compound & space group & theory & bulk modulus [GPa] \\
\hline
tetragonal ordered Zn$_{0.4}$Hg$_{0.6}$Te & I-4m2 & GGA-PBEsol & 45 \\
YIr2Ga5 & Immm & r²SCAN & 113 \\
Ho3Y & P63/mmc & GGA-PBEsol & 43 \\
hexagonal MgNi$_{3}$Si$_{2}$ & P6$_{3}$/mmc & r²SCAN & 136 \\